Simulation summary

Formula; Symmetry; Functional; Result
SnHfO3; R-3c, no. 167; rSCAN; "volume of the conventional unit cell (hexagonal axes, Z = 6) 408.3 Å³; volume per atom 13.61 Å³"
Tl24PbHg7Br40; I-4m2; HSEsol; volume of the conventional unit cell (Z = 2) 4594 Å³
Pt3Se4S4; R3, no. 146; DFT-PBEsol; volume of the conventional unit cell (hexagonal axes, 33 atoms) 626.5 Å³
Ca3ScFeO6; R-3c, no. 167; PBE+U; "volume of the conventional unit cell (hexagonal axes, Z = 6) 825.0 Å³; volume per atom 12.50 Å³"
LuRu; Pm-3m, no. 221; DFT-PBE; "volume of the conventional unit cell 37.20 Å³; number of atoms in the cell 2"
Ca2Cu(PO4)2; C2/m, no. 12; DFT-r2SCAN; "volume of the conventional unit cell 333.3 Å³; number of atoms in the cell 26"
Ga5AlAs6; Cm, no. 8; PET-OMat-S (machine-learned potential); "volume of the conventional unit cell 570.4 Å³; number of atoms in the cell 24"
CeNiGa; P-62m; DFT (LDA); "volume of the conventional unit cell 152.4 Å³; number of formula units Z 3"
CaAgSeBr; R-3m, no. 166; SevenNet-0+D3(BJ) (machine-learned potential); volume of the conventional unit cell (hexagonal axes, Z = 6) 616.0 Å³
WO2 (tungsten dioxide); P6_3/mmc, no. 194; rev-vdW-DF2; "volume of the conventional unit cell 69.72 Å³; number of atoms in the cell 6; volume per atom 11.62 Å³"
Cs2CoMnS4; C2/c, no. 15; DFT-r2SCAN; volume of the conventional unit cell (Z = 4) 931.8 Å³
ordered Sc0.25Ga0.75N; Cm, no. 8; DFT-r2SCAN; "volume of the conventional unit cell 193.9 Å³; number of atoms in the cell 16"